First-principles data

formula, symmetry, functional, remark, total spin moment [μB per formula unit]
monoclinic K2NbS3, No. 12, r²SCAN, -, 0.00
tetragonal CsCuBr2, No. 129, r²SCAN+rVV10, -, 0.00
KBa3Ru2O9, P63/mmc, HSE06, another spin order may be lower, 5.00
2-MnP4, P-1, vdW-DF2, -, 0.00
monoclinic LiFe2F6, No. 3, r²SCAN+U, the magnetic order is undecided, 4.00
orthorhombic Sb2O3, No. 62, r²SCAN+rVV10, -, 0.00
CrRhF6, P-31c, PBEsol, another spin order may be lower, 3.00
tetragonal K2CuFeH6, No. 123, PBEsol, another spin order may be lower, 1.99
orthorhombic GdYb3V4O16, No. 21, r²SCAN, -, 10.00
hexagonal Be4TiN4, No. 186, PBE, -, 0.00
ErPd2Sn, Fm-3m, HSE06, other calculations of this phase find no net moment, 3.05
tetragonal KNaLi4O3, No. 107, r²SCAN, -, 0.00